## Hg4SSeTe2 (I-4)
HSE06 results
calculated energy band gap: 0.0 eV

## Ba2WO5 (Pnma)
r2SCAN results
ΔHf: -3.0 eV/atom

## CeSnO4 (P4/mmm), -3% biaxial strain in the (001) plane
HISS results
frequency of the lowest Γ-point optical mode (negative values denote imaginary frequencies): -308.0 1/cm

## Na2BaPbSb2 (Pmc21)
r²SCAN+rVV10 results
per-atom electron population of the occupied Ba(5p) states: 6.0
band center ε_5p − E_VBM of occupied Ba states: -14.11 eV
per-atom electron population of the occupied Pb(6s) states: 1.8
band center ε_6s − E_VBM of occupied Pb states: -8.57 eV
per-atom electron population of the occupied Pb(6p) states: 2.5
per-atom electron population of the occupied Sb(5s) states: 1.7

## Pt3SSe3Te2 (Cm)
PET-OMAD-S (machine-learned potential) results
ΔHf: -0.4 eV/atom

## Hf2TeO6 (P21)
r2SCAN results
calculated minimum direct band gap: 3.84 eV

## Rb2LiVO4 (Cmc21)
r2SCAN results
effective e33 along the optimum direction: 0.12 C/m²
magnitude of the hydrostatic piezoelectric coefficient dh: 0.7 pC/N
square of the maximum thickness-mode electromechanical coupling factor: 0.3 %
maximum squared thickness-shear coupling factor: 0.2 %
maximum e31,f: 0.06 C/m²
maximum harvesting FOM (e31,f)²/(ε_0ε_r): 0.05 GPa

## K8O3Br2 (C2/m)
r²SCAN+rVV10 results
principal component of the electric field gradient at the bromine site: -1.19 ×10²¹ V/m²
asymmetry parameter η of the Br EFG tensor: 0.83
abs(CQ) for Br: 8.86 MHz
highest pure quadrupole resonance frequency of bromine: 4.91 MHz

## BSiPN4 (R3)
PET-MAD-S 1.6+D3(BJ) (machine-learned potential) results
frequency of the lowest Γ-point optical mode (negative values denote imaginary frequencies): 193.4 1/cm

## SrRu4Sn6 (I-42m)
r2SCAN results
elastic shear modulus: 58.4 GPa
Young modulus: 150 GPa
Poisson's ratio: 0.29
density ρ: 8.43 g/cc
B: 118 GPa
universal anisotropic index: 0.12

## wurtzite GaN (P63mc), Zn on Ga's site, in the growth that favours it most
r²SCAN with HSE06 band edges results
remark: further charges may be stable
defect formation energy E^f for a mid-gap Fermi level: 1.53 eV

## Zr5ZnAs3 (P63/mcm)
r2SCAN results
principal component of the electric field gradient at the zinc site: -1.29 ×10²¹ V/m²
asymmetry parameter η of the Zn EFG tensor: 0.00
abs(CQ) for Zn: 3.81 MHz
highest pure quadrupole resonance frequency of zinc: 1.14 MHz
principal component of the electric field gradient at the arsenic site: 1.83 ×10²¹ V/m²
asymmetry parameter η of the As EFG tensor: 0.60

## TlGaI4 (P21/c), (001) facet, top layer I, then I, from the bulk band edges
HSE06 results
surface electron affinity: 3.6 eV

## Ca2Rh4InGe3 (P-4m2)
r2SCAN results
per-atom electron population of the occupied Rh(4d) states: 8.5
mean energy of the filled rhodium 4d states measured from the Fermi level: -2.67 eV
per-atom electron population of the occupied In(5s) states: 1.2
mean energy of the filled indium 5s states measured from the Fermi level: -6.19 eV
per-atom electron population of the occupied In(5p) states: 2.1
mean energy of the filled indium 5p states measured from the Fermi level: -3.65 eV

## Sr4OF6 (P42/nmc)
DD-RSH-CAM with spin-orbit coupling results
calculated energy band gap: 8.3 eV

## LaCuMgSe3 (P21/m), p-type carriers
r²SCAN + SOC results
remark: The undoped crystal's own electrons and holes change the coefficient by 10 μV/K or more up to 10¹⁸ per cm³ at 900 K, and the second set's often at heavier doping and lower temperature too. Those values hang on the gap, and on giving electrons and holes the same relaxation time. r2SCAN usually makes a gap too narrow. HSE06 gives these bands a gap of 1.49 eV
thermoelectric power at 900 K and a carrier density of 1e+18 cm⁻³: 442 uV/K
thermoelectric power at 900 K and a carrier density of 1e+19 cm⁻³: 488 uV/K
thermoelectric power at 900 K and a carrier density of 1e+20 cm⁻³: 293 uV/K
thermoelectric power at 900 K and a carrier density of 1e+21 cm⁻³: 105 uV/K

## Sc3Ru3Ga2B (P-62m)
r2SCAN results
L*: 75
color coordinate a*: 4
colour coordinate b*: 2
chroma (C*ab): 5

## BiO2(100) with a ZnO(11-20) overlayer
r²SCAN+rVV10 with HSE06 band edges results
valence band step from the substrate to the film: 0.594 eV
conduction band step from the substrate to the film: 0.806 eV

## Sr8Hf7VN16 (C2/m), (31-1) facet
r2SCAN results
surface energy: 1.2 J/m2

## MgRh4Zn2In (P4/mmm)
r2SCAN results
ωp: 6.16 eV
r.m.s. Fermi speed: 7.26 ×10⁵ m/s
ρλ: 9.78 ×10⁻¹⁶ Ω m²
min. plasma freq.: 6.13 eV
largest intraband plasma frequency: 6.23 eV
ρλ product along the best axis: 9.71 ×10⁻¹⁶ Ω m²

## La2CBr2 (R-3m)
r²SCAN+rVV10 results
in-plane (ab) hole effective mass: 1.5 m₀

## HfMnAs2 (P-3m1)
r2SCAN results
stiffness coefficient c11: 161 GPa
stiffness coefficient c12: 51.8 GPa
stiffness coefficient c13: 56.2 GPa
stiffness coefficient c33: 149 GPa
stiffness coefficient c44: 74.4 GPa
stiffness coefficient c14: -7.0 GPa

## La11Mn3C18 (R-3)
r2SCAN results
stiffness coefficient c15: 0.8 GPa

## Ta6CN2 (Pbcn)
r²SCAN+rVV10 results
energy released on reaction with solid magnesium: 0.00 eV per Mg atom
relative mass increase Δm/m0 for the first Mg uptake step: 0.0 %